Simulation summary

Task: estimate the r2SCAN+SOC result for As2Te5 in C2/m (remark: The undoped crystal's own electrons and holes change the coefficient by 10 μV/K or more up to 10²⁰ per cm³ at 300 K, up to 10²⁰ at 600 K and up to 10²¹ at 900 K, and the second set's often at heavier doping and lower temperature too. Those values, of which some even have their sign reversed, hang on the overlap, and on giving electrons and holes the same relaxation time. r2SCAN can close a real gap. HSE06 gives these bands no gap).
Answer: intrinsic S at room temperature (DOS scattering model) 9 μV/K, intrinsic S at T = 600 K (DOS scattering model) -11 μV/K and intrinsic S at T = 900 K (DOS scattering model) -28 μV/K

Task: estimate the r2SCAN+rVV10 result for Cs2US4 in I4/mmm.
Answer: elastic modulus c11 94.1 GPa, elastic modulus c12 13.8 GPa, elastic modulus c13 11.8 GPa, elastic modulus c33 47.2 GPa, elastic modulus c44 2.1 GPa and elastic modulus c66 18.4 GPa

Task: estimate the r2SCAN result for Ir7In in Fm-3m.
Answer: heat of formation 0.02 eV/atom

Task: estimate the HSE06 result for CaSn2N2 in R-3m.
Answer: theoretical minimum direct band gap 1.92 eV, theoretical SOC-corrected band gap 1.87 eV and theoretical min. direct gap (incl. SOC) 1.92 eV

Task: estimate the r2SCAN result for Ir3Si7 in Im-3m.
Answer: shear modulus μ 126 GPa, modulus of elasticity in tension 315 GPa, Poisson's ratio 0.25, density 8.70 g/cm^3, hydrostatic bulk modulus 206 GPa and universal anisotropy index A^U 0.02

Task: estimate the r2SCAN result for Ta2RuRh in I4/mmm.
Answer: Ta-5d N(E_F) per eV per Ta atom 1.19, Ru-4d N(E_F) per eV per Ru atom 0.57 and Rh-4d N(E_F) per eV per Rh atom 0.73

Task: estimate the SevenNet-l3i5+D3(BJ) (machine-learned potential) result for YSbS4 in P2/m.
Answer: average volume per atom 22.6 Å3/atom

Q: What does MACE-MPA-0 (machine-learned potential) give for alpha-iron sesquioxide in R-3c (sheared by +1.12% between the [11-20] and [0001] axes)?
A: The E(ε) − E(0) is 0.281 meV atom⁻¹ and the shear stress is 0.732 GPa.

Q: What does rev-vdW-DF2 give for β-tellurium(IV) oxide in Pbca?
A: The CBM effective mass is 0.50 m₀.

Task: estimate the r2SCAN+U result for K2UW3O12 in R-3m.
Answer: magnetic polarization J 0.080 T and spin polarization ratio at the Fermi level 100 %

Task: estimate the PET-OMat-S (machine-learned potential) result for SrSnSO6 in P312.
Answer: wavenumber of the lowest-lying optical phonon at the Brillouin zone centre (negative if imaginary) 130.5 cm⁻¹

Q: What does PBEsol give for sphalerite zinc(II) selenide (remark: doubtful)?
A: The lattice thermal conductivity (κ_xx + κ_yy + κ_zz)/3 at room temperature is 19.82 W/(m·K) and the isotropic average of the lattice thermal conductivity tensor at room temperature in the absence of isotopic disorder is 20.85 W/(m·K).
In the lab, ZnSe (F-43m) shows a thermal conductivity of 18 W/(m K) (polycrystal, CVD).

Task: estimate the r2SCAN result for Hf3Ti2Rh3 in P63/mcm.
Answer: nearest-neighbour Ti–Ti distance 2.60 Å, first-neighbor distance r(Ti–Rh) 2.72 Å and first-neighbor distance r(Hf–Rh) 2.76 Å

Task: estimate the r2SCAN result for RuRh2Al8 in Immm (remark: metallic, and in good metals electrons carry most of the heat).
Answer: B/G ratio 2.07, speed of longitudinal sound waves 6.79 km s⁻¹, shear wave velocity 3.68 km s⁻¹, Debye-averaged speed of sound 4.11 km s⁻¹, Debye characteristic temperature 499 K and minimum lattice contribution to the thermal conductivity 1.3 W/(m·K)

Task: estimate the HSE06+SOC result for hole transport in barium hexafluoroplatinate(IV) in R-3m (remark: The holes are so heavy that they may hop rather than move in bands, which the calculation assumes).
Answer: maximum power factor divided by relaxation time at room temperature 3.3 ×10¹⁰ W/(m K² s), maximum power factor divided by relaxation time at 600 K 1.9 ×10¹⁰ W/(m K² s) and maximum power factor divided by relaxation time at 900 K 1.3 ×10¹⁰ W/(m K² s)

Task: estimate the r2SCAN+rVV10 result for Rb3Er3PuS8 in R-3m (remark: 4f levels left out).
Answer: E_above_hull 15 meV atom⁻¹, density 4.96 g/cm^3 and net magnetic moment excluding 4f moments 4 μB per formula unit

Task: estimate the r2SCAN+rVV10 result for the YPd3(111)/indium(101) interface.
Answer: W_sep 2.38 J m⁻², minimum interfacial distance 2.72 Å and work function of YPd3 minus that of In 0.18 eV

Q: What does r2SCAN+U give for KMoO(PO4)Cl in P4/nmm?
A: The V_zz at the K nucleus is -0.35 ×10²¹ V/m², the asymmetry parameter of the electric field gradient at K is 0.00, the unsigned quadrupole coupling constant (QCC) of K is 0.513 MHz, the highest nuclear quadrupole resonance frequency of potassium is 0.257 MHz, the V_zz at the Mo nucleus is 8.56 ×10²¹ V/m² and the asymmetry parameter of the electric field gradient at Mo is 0.00.

Q: What does r2SCAN+SOC give for hole transport in BST 50/50 in I4mm?
A: The thermopower S with 1e+18 carriers/cm³ at 600 K is 730 μV/K, the thermopower S with 1e+19 carriers/cm³ at 600 K is 532 μV/K, the thermopower S with 1e+20 carriers/cm³ at 600 K is 336 μV/K and the thermopower S with 1e+21 carriers/cm³ at 600 K is 161 μV/K.

Q: What does r2SCAN+rVV10 give for Rb3ScU2S6 in C2/m?
A: The plasma frequency is 0.48 eV, the Fermi velocity v_F (rms) is 1.87 ×10⁵ m/s, the ρ_0λ product is 506 ×10⁻¹⁶ Ω m², the lowest plasma frequency ω_p is 0.25 eV, the ω_p,max is 0.56 eV and the ρλ along the most favorable axis is 369 ×10⁻¹⁶ Ω m².

Q: What does HSE06+SOC give for holes in NaLi2BP2O8 in P-1?
A: The thermopower S with 1e+18 carriers/cm³ at room temperature is 677 μV/K, the thermopower S with 1e+19 carriers/cm³ at room temperature is 479 μV/K, the thermopower S with 1e+20 carriers/cm³ at room temperature is 283 μV/K and the thermopower S with 1e+21 carriers/cm³ at room temperature is 110 μV/K.

Task: estimate the PBEsol+DMFT result for SrMnGe in P4/nmm.
Answer: maximum long-time d-shell magnetic moment in the paramagnetic phase 2.577 μB and highest instantaneous on-site magnetic moment of the d electrons 3.008 μB

Q: What does PBEsol give for SrMgAu2Ge2 in P-3m1?
A: The elastic stiffness coefficient c33 is 86.22 GPa, the elastic stiffness coefficient c44 is 27.18 GPa, the Drude plasma energy ħω_p averaged over directions is 4.496 eV, the free-carrier plasma energy in the ab plane is 4.643 eV, the Drude ħω_p (c-axis component) is 4.188 eV and the direction-averaged resistivity scaling figure of merit (ρ_0λ) is 17.05 10⁻¹⁶ Ω m².

Q: What does r2SCAN give for BiHfIrO6 in P-31c?
A: The magnitude of the Ir spin magnetic moment with spin-orbit coupling is 0.68 μB and the total spin magnetic moment with spin-orbit coupling is 1.70 μB per formula unit.

Q: What does r2SCAN give for Ta3MnB7 in Cmcm?
A: The heat of formation is -0.64 eV/atom.

Task: estimate the r2SCAN+U+rVV10 result for SrFe2Cl8 in C2/c.
Answer: V_zz at the Sr nucleus 3.46 ×10²¹ V/m², asymmetry parameter of the electric field gradient at Sr 0.93, unsigned quadrupole coupling constant (QCC) of Sr 25.5 MHz, highest nuclear quadrupole resonance frequency of strontium 3.94 MHz, V_zz at the Fe nucleus -5.66 ×10²¹ V/m² and asymmetry parameter of the electric field gradient at Fe 0.68

Task: estimate the r2SCAN+U+rVV10 result for MnH2Br4 in P-1.
Answer: mean net atomic charge of Mn from Bader analysis 1.36 e, mean net atomic charge of H from Bader analysis 0.23 e and mean net atomic charge of Br from Bader analysis -0.45 e

Q: What does PET-OMAD-S (machine-learned potential) give for Ca2AgInS4 in Cm (remark: without LO-TO splitting)?
A: The highest-frequency Γ mode without LO–TO splitting is 296 cm⁻¹.

Task: estimate the r2SCAN result for NbGa2 in I41/amd.
Answer: imaginary part of the interband dielectric function at 0.5 eV 21, imaginary part of the interband dielectric function at 0.75 eV 26, imaginary part of the interband dielectric function at 1 eV 36, imaginary part of the interband dielectric function at 1.25 eV 44, imaginary part of the interband dielectric function at 1.5 eV 38 and imaginary part of the interband dielectric function at 2 eV 21

Task: estimate the r2SCAN result for Hf2TaVGe2 in Immm.
Answer: plasma frequency 4.08 eV, Fermi velocity v_F (rms) 5.18 ×10⁵ m/s, ρ_0λ product 16.1 ×10⁻¹⁶ Ω m², lowest plasma frequency ω_p 3.43 eV, ω_p,max 4.60 eV and ρλ along the most favorable axis 13.3 ×10⁻¹⁶ Ω m²

Q: What does r2SCAN give for BaMg3Zn in P21/m (remark: elastically unstable)?
A: The density is 3.24 g/cm^3.

Q: What does r2SCAN give for MgMoN2 in P63/mmc?
A: The electronic part of the relative permittivity (ε_el) is 11.2, the ε_0 − ε_∞ is 4.08, the optical index n is 3.34, the optical birefringence is 1.187, the below-bandgap Fresnel reflectance is 0.291 and the electronic polarisability is 7.11 Å³ per formula unit.